Crystal, Symmetry, Theory, Result
Sr₂CoWO₆, "Fm3̄m, #225", r2SCAN meta-GGA, volume of the unit cell (Z = 4) 494.4 Å³; volume per atom 12.36 Å³
Sn₂SiSe₂S₂, "Cm, #8", r2SCAN meta-GGA, volume of the unit cell (14 atoms) 404.5 Å³; volume per atom 28.89 Å³
Ag2CdSnS4, I-42m, DFT (PBEsol), volume of the unit cell (Z = 2) 380.3 Å³
Mn₄CoP, "P4/mcc, #124", MACE-MPA-0 (machine-learned potential), volume of the unit cell (12 atoms) 132.9 Å³
TiIrSi, "Pnma, #62", PET-OMAD-S (machine-learned potential), volume of the unit cell (12 atoms) 171.3 Å³
Ga3AlP4, I-42m, r2SCAN+D4, volume of the unit cell (16 atoms) 321.8 Å³
NaTaN₂, "R3̄m, #166", DFT (PBEsol), "volume of the unit cell (hexagonal axes, 12 atoms) 141.8 Å³"
SiCH6, R3, r2SCAN+D4, "volume of the unit cell (hexagonal axes, Z = 3) 269.5 Å³"
Mg2CaI6, C2/m, PET-OMat-S+D3(BJ) (machine-learned potential), volume of the unit cell 642.1 Å³; number of atoms in the cell 18
Ba₂ZrSnO₆, "P4/mmm, #123", DFT-LDA, volume of the unit cell (10 atoms) 139.8 Å³
Ga₂Al₂PSb₃, "R3m, #160", PET-OMat-S (machine-learned potential), volume of the unit cell (hexagonal axes) 668.1 Å³; number of atoms in the cell 24; volume per atom 27.84 Å³
V₂MoMn, "Fm3̄m, #225", r2SCAN meta-GGA, volume of the unit cell 218.7 Å³; number of atoms in the cell 16; volume per atom 13.67 Å³
RbNaH₂, "P4/mmm, #123", PBEsol+D3(BJ), volume of the unit cell 79.42 Å³; number of formula units Z 1
KAgCl₃, "C2/c, #15", DFT (PBEsol), volume of the unit cell 554.4 Å³; number of formula units Z 4
TiW5Al2, P-4m2, r2SCAN meta-GGA, volume of the unit cell 123.3 Å³; number of atoms in the cell 8
Zn6SiGeO2, Imm2, DFT (PBE), volume of the unit cell 310.4 Å³; number of formula units Z 2
ZrTaIrSi₂, "F222, #22", DFT (PBEsol), volume of the unit cell (20 atoms) 327.8 Å³
In3AlN4, R3m, DFT (PBE), volume of the unit cell (hexagonal axes) 350.7 Å³; number of formula units Z 3
Pt2Mo-type VNi₂, "Immm, #71", MACE-MPA-0 (machine-learned potential), volume of the unit cell (Z = 2) 69.40 Å³
Na2Li8O5, C2/m, r2SCAN meta-GGA, volume of the unit cell 281.1 Å³; number of formula units Z 2
Cd3ZnS2Te2, P3m1, r2SCAN meta-GGA, volume of the unit cell (8 atoms) 226.6 Å³; volume per atom 28.32 Å³
stannite-type Cu₂CdSiTe₄, -, optB86b-vdW, volume of the unit cell (16 atoms) 449.8 Å³; volume per atom 28.11 Å³
Zr₂Si₃C₂Ge₃, "R3m, #160", r2SCAN meta-GGA, volume of the unit cell (hexagonal axes) 543.9 Å³; number of formula units Z 3
KBiTi₂O₆, "Pmm2, #25", MACE-MPA-0 (machine-learned potential), volume of the unit cell 141.1 Å³; number of formula units Z 1
YPd₃P, "I4mm, #107", DFT (PBEsol), volume of the unit cell (10 atoms) 168.4 Å³
YNi2Si2, I4/mmm, DFT (PBEsol), volume of the unit cell 145.6 Å³; number of atoms in the cell 10
CaPuF6, Fm-3m, r2SCAN meta-GGA, volume of the unit cell (Z = 4) 681.9 Å³; volume per atom 21.31 Å³
Ta₂N, "P3̄1m, #162", r2SCAN meta-GGA, volume of the unit cell (Z = 3) 119.5 Å³
FeO₂, "I4̄, #82", r2SCAN+U, volume of the unit cell 204.6 Å³; number of atoms in the cell 12; volume per atom 17.05 Å³
SnSe, "P6₃/mmc, #194", rev-vdW-DF2, volume of the unit cell 110.7 Å³; number of formula units Z 2
In₂Al₂PAs₃, "Cm, #8", PET-OMAD-S (machine-learned potential), volume of the unit cell 394.8 Å³; number of atoms in the cell 16; volume per atom 24.68 Å³
In₂Ga₂NSb₃, "R3̄m, #166", SevenNet-0 (machine-learned potential), "volume of the unit cell (hexagonal axes, 24 atoms) 538.5 Å³"